Simulation summary

Calculations on the Zn 2p XPS peak of cubic ZnO (F-43m) (reference: zinc, in space group 194) with r²SCAN yield an EB referred to the valence-band maximum (VBM) of 1019.91 eV, a ΔBE of -1.89 eV, an initial-state shift of -3.89 eV and a BE shift due to core-hole screening of 2.00 eV.